* CeYb₃S₆ (space group P2₁/m), (103̄) surface, terminated by S over 2 S: r2SCAN+rVV10 on-site magnetic moment μ of the outermost Yb atoms 0.62 μB, on-site magnetic moment μ of the outermost Ce atoms 0.09 μB
* ScFeSi (space group Pnma), (101) surface, ending in ScSi over Sc: r²SCAN on-site magnetic moment μ of the outermost Fe atoms 2.52 μB
* Fe₃Ge (space group Fm3̄m), (110) surface, terminated by Fe₃Ge over Fe₃Ge: r²SCAN on-site magnetic moment μ of the outermost Fe atoms 2.88 μB
* Mn₂FeGe₃ (space group Cmmm), (010) surface, terminated by a half layer of FeGe over Ge: r²SCAN on-site magnetic moment μ of the outermost Fe atoms 2.50 μB
* MnFeAl₂ (space group I4/mmm), (001) surface, terminated by a half layer of Al over MnFe: r²SCAN on-site magnetic moment μ of the outermost Fe atoms 2.51 μB, on-site magnetic moment μ of the outermost Mn atoms 3.52 μB
* Fe₂B₇ (space group Pbam), (100) surface, terminated by Fe over 3 B: r²SCAN on-site magnetic moment μ of the outermost Fe atoms 1.82 μB
* PuOsB₄ (space group Cmmm), (221) surface, terminated by 2 B over B: r²SCAN on-site magnetic moment μ of the outermost Pu atoms 4.41 μB
* FeB-type MnB (space group Pnma), (100) surface, ending in Mn over B: r²SCAN on-site magnetic moment μ of the outermost Mn atoms 3.20 μB